First-principles data

crystal; symmetry; theory; cell volume V [Å³]; number of atoms in the cell
Mg3TiRh4; P4/mmm; DFT (PBEsol); 115.5; 8